DFT results

CaCuO2 in P4/mmm was studied in GGA-PBEsol, where its unit cell volume (Z = 1) equals 46.10 Å³.

As3Ca3Mg6NSb2 in No. 157 was studied in HSE, where its unit cell volume (Z = 1) equals 362.0 Å³.

Within GGA-PBEsol, AlCo2Fe in No. 123 is found to have a unit cell volume (Z = 1) of 44.77 Å³.

BiCu3O6Sr2 in No. 123 was studied in r²SCAN, where its unit cell volume (Z = 1) equals 170.2 Å³ and its volume per atom equals 14.18 Å³.

Within PET-MAD-S 1.6+D3(BJ) (machine-learned potential), Cs3O4Ta in No. 44 is found to have a unit cell volume of 405.1 Å³ and a number of formula units Z of 2.

Within PET-MAD-S 1.6 (machine-learned potential), zinc blende SZn in No. 216 is found to have a unit cell volume (8 atoms) of 156.7 Å³ and a volume per atom of 19.58 Å³.

Within r²SCAN, CuZnZr in No. 194 is found to have a unit cell volume of 94.86 Å³ and a number of formula units Z of 2.

Within GGA-PBEsol, Cu5Al in Cmmm is found to have a unit cell volume of 141.0 Å³, a number of atoms in the cell of 12 and a volume per atom of 11.75 Å³.

B3AlN3As in Pm was studied in GGA-PBEsol, where its unit cell volume equals 79.96 Å³ and its number of formula units Z equals 1.

CuGaGeP3 in No. 20 was studied in r2SCAN+rVV10, where its unit cell volume equals 2713 Å³ and its number of formula units Z equals 24.

Within r2SCAN+rVV10, LiSnTe2Tl in No. 12 is found to have a unit cell volume of 632.6 Å³ and a number of atoms in the cell of 20.

Within GGA-PBE, BNNb2 in No. 63 is found to have a unit cell volume (Z = 4) of 177.9 Å³.